First-principles data

Calculations on substitutional titanium on the yttrium site (TiY) in YScO4 (yttrium scandium oxide) (space group Cm) (12.5% Ti doping) with r2SCAN+rVV10 yield a total magnetic moment per cell of 1 μ_B and a maximum site-projected spin moment of 0.232 μ_B.
With DFT-r2SCAN, we obtain for intermetallic Mg2MnNi3 (space group P63/mmc) a real permittivity ε′ at 633 nm of -6.8 and an absorptive part ε2 of the complex permittivity for 633 nm light of 21.
With TASK, we obtain for zinc diarsenide (ZnAs2) (space group Pna21) a mh* (harmonic average over directions) of 0.440 m_e. When ZnAs2 (monoclinic, P21/c) is measured, the hole mass is 2.45 m_e.
With DFT-r2SCAN, we obtain for Na2Ba2UO2S4 (space group P-1) (under biaxial strain of +3% in the (001) plane) a static dielectric constant ε0 of 11.9.
With DFT-r2SCAN, we obtain for intermetallic Sc6CoCu (space group I4/mmm) a bulk modulus B0 of 68 GPa.
With DFT-r2SCAN, we obtain for Ag2Se2O7 (space group P21/c) an E above hull of 57 meV per atom, an energy of cohesion of 3.27 eV per atom and a theoretical density of 4.86 g/cm^3.
With DFT-r2SCAN, we obtain for cadmium(II) oxide (CdO) (space group P63/mmc) an E above hull of 48 meV per atom, an energy of cohesion of 3.16 eV per atom and a theoretical density of 6.96 g/cm^3. When CdO (Fm-3m) is measured, the cohesive energy is 148 kcal/mol and the density is 8.15 g/cm³ (293 K, crystalline).
Calculations on Ti on Hf's site in amorphous HfSiO4 with DFT-HSE06 (remark: this method failed its lab check; a learned potential made the glass) yield a standard deviation of the (+1/0) charge transition level above the VBM across sites of 0.11 eV, a standard deviation of the (0/-1) charge transition level above the VBM across sites of 0.31 eV and a standard deviation of the (-1/-2) charge transition level above the VBM across sites of 0.24 eV.
Calculations on Ca5Bi3H (calcium bismuth hydride) (space group P63/mcm) with r2SCAN+rVV10 yield an electron effective mass mn* (density of states) of 3.6 m_e, a Nc at 300 K of 1.7e+20 cm^-3, a gap to the next-higher conduction band of 0.00 eV, a hole mass of 0.14 m_e, a m*_DOS,h of 0.14 m_e and an effective DOS Nv (T = 300 K) of 1.3e+18 cm^-3.
With r2SCAN+U, we obtain for ErCrTeO6 (space group P-31c) a vibrational Helmholtz energy A_vib at 50 K of 74 meV per atom, a vibrational Helmholtz energy A_vib at 100 K of 72 meV per atom, a vibrational Helmholtz energy A_vib at 200 K of 65 meV per atom, a vibrational Helmholtz energy A_vib at 298 K of 51 meV per atom, a vibrational Helmholtz energy A_vib at 600 K of -28 meV per atom and a vibrational Helmholtz energy A_vib at 1000 K of -186 meV per atom.
Calculations on the (100) surface of tetragonal perovskite strontium hafnium oxide (top layer O, then SrHfO) with DFT-r2SCAN yield a surface energy per unit area of 1.39 J m⁻².
Calculations on the (100) surface of intermetallic Ta8Pt (space group I4/mmm) (t_film = 14.4 Å) with optB88-vdW yield a computed bandgap of 0.00 eV.
Calculations on K3NaN4Br2 (space group Cm) with DFT-PBEsol yield a Debye temperature from elastic constants of 216.1 K.
Calculations on F-43m CdSe(110) on R3m GeTe(11-20), fit 2 with r2SCAN+rVV10 yield a work of interfacial separation of 0.351 J m⁻², a smallest cross-interface atomic separation of 2.57 Å and an interfacial dipole energy of 0.384 eV.
With DFT-r2SCAN, we obtain for Ca3In2Si3O12 (space group Ia-3d) a Frohlich constant for electrons of 1.98, an electron polaron binding energy of 139 meV, a conduction-band polaron mass of 0.64 m_e and an effective longitudinal optical phonon frequency of 68 meV.
Calculations on intermetallic SrPdPt2 (space group R-3m) with DFT-r2SCAN yield a C11 of 221 GPa, a C12 of 103 GPa, a C13 of 90.7 GPa, a C33 of 221 GPa, a C44 of 50.5 GPa and a C14 of 7.8 GPa.
Calculations on amorphous C59H41 at 1.643 g/cm³ with r2SCAN+rVV10 (remark: a learned potential made the glass) yield a harmonic cV at 500 K of 1.70 kJ/(kg K) and a harmonic cV at 600 K of 1.95 kJ/(kg K).
Calculations on Cu2MgO4 (space group Fd-3m) with DFT-r2SCAN yield a net magnetization of 0.57 μB/atom.
With DFT-r2SCAN, we obtain for BaNiHfS3 (barium nickel hafnium sulfide) (space group P21/m) a plasma frequency ωp of 1.09 eV, an rms Fermi velocity ⟨v_F²⟩^(1/2) of 2.71 ×10⁵ m/s, a ρλ of 126 ×10⁻¹⁶ Ω m², a smallest intraband plasma frequency of 0.67 eV, a ħω_p (max) of 1.42 eV and a ρλ product along the best axis of 77.3 ×10⁻¹⁶ Ω m².
Calculations on monolayer Ca(OH)2 stacked on monolayer ZrSSe with r2SCAN+rVV10 yield a binding energy Eb of 12.2 meV Å⁻², an interlayer distance of 2.37 Å and an interface dipole potential step of -0.228 eV.
Calculations on HfTeSe (space group P3m1) with r2SCAN+D4 yield a net magnetization of 0.00 μB/atom.
With r2SCAN+rVV10, we obtain for AuSn5Te4 (space group I4/mmm) a CIE L* of 86, an a* value of 2, a CIELAB b* of 0.00 and a CIELAB chroma C* of 2.
With DFT-r2SCAN, we obtain for intermetallic Sc2ZrNi3Al3 (space group Amm2) a CIE L* of 81, an a* value of -2, a CIELAB b* of 2 and a CIELAB chroma C* of 3.
With DFT-r2SCAN, we obtain for intermetallic Zr6ZnBi2 (space group P-62m) a r2SCAN plasma frequency of 2.57 eV, an electrical resistivity of a square nanowire 8 nm wide at 300 K (r2SCAN) of 29.1 μΩ cm, a phonon-limited resistivity at 77 K from the Ziman formula (r2SCAN) of 7.31 μΩ cm, a Drude relaxation time at 300 K (r2SCAN) of 17.1 fs, a phonon-limited temperature coefficient of resistivity α (300 K) of 0.357 % per K and a ratio of the largest to the smallest principal resistivity calculated with r2SCAN of 4.31.
With r2SCAN+rVV10, we obtain for ZnIn2Te2Se2 (space group P1) (at 300 K) a phonon frequency below which 50% of the heat is carried of 30 cm⁻¹ and a phonon frequency below which 90% of the heat is carried of 56 cm⁻¹.
With DFT-r2SCAN, we obtain for cubic gallium(III) phosphide a C11 of 143 GPa, a C12 of 60.9 GPa and a C44 of 73.2 GPa. In the lab, GaP (F-43m) shows a C11 of 140.5 GPa (cubic), a C12 of 62.03 GPa and a C44 of 70.3 GPa (cubic).
With r2SCAN with HSE06 band edges, we obtain for substitutional lithium on the calcium site (LiCa) in Ca2ZnN2 (calcium zinc nitride) (space group I4/mmm) (at the chemical potential limit most favorable to the defect) a defect formation energy ΔHD,q (q = +1, EF = EV) of 2.67 eV, a defect formation energy ΔHD,q (q = 0, EF = EV) of 2.38 eV and a defect formation energy ΔHD,q (q = -1, EF = EV) of 2.45 eV.
Calculations on BaMg2FeH8 (space group P-3m1) with r2SCAN shifted to the HSE06 gap yield a n∞ of 1.95, an optical dielectric constant of 3.79, a refractive index n (λ = 589 nm) of 1.99, a long-wavelength birefringence of 0.015, a birefringence at 589 nm of 0.014 and an Abbe no. of 29.
Calculations on NpGeI6 (space group C2/m) with r2SCAN+rVV10 shifted to the HSE06 gap yield a computed absorption edge offset above Eg of 0.16 eV, a direct-transition absorption onset at α = 10 × 10⁴ cm⁻¹ of 2.07 eV, a 589 nm absorption coefficient due to k-conserving transitions of 12 per μm and a theoretical maximum power conversion efficiency of a 0.5 μm thick solar cell from direct absorption of 26.3 %.
Calculations on Ag6AuIn (space group P-6m2) with DFT-r2SCAN yield a plasma frequency ωp of 6.77 eV, an rms Fermi velocity ⟨v_F²⟩^(1/2) of 11.2 ×10⁵ m/s, a ρλ of 12.8 ×10⁻¹⁶ Ω m², a smallest intraband plasma frequency of 6.27 eV, a ħω_p (max) of 7.66 eV and a ρλ product along the best axis of 10.1 ×10⁻¹⁶ Ω m².
Calculations on ZnCdSn3O8 (zinc cadmium tin oxide) (space group Cm) (+1.5% axial strain in the [010] direction) with DFT-HSE06 yield a computed Eg (direct) of 2.969 eV.
With r2SCAN+rVV10, we obtain for beryllium diboride (BeB2) (space group P6/mmm) a mean atomic volume of 7.1 A^3/atom.